Formula & Symmetry & Method & Elastic stiffness c44 [GPa] & Poisson's ratio ν$_H$ in the Hill approximation & Polycrystalline longitudinal sound velocity [km s⁻¹] & Transverse acoustic velocity v$_T$ in polycrystalline form [km s⁻¹] & Debye temperature derived from elastic moduli [K] \\
\hline
rhombohedral W$_5$Ti$_3$ & R32 & PET-OMat-S (machine-learned potential) & 73.76 & 0.363 & 4.724 & 2.190 & 289.3 \\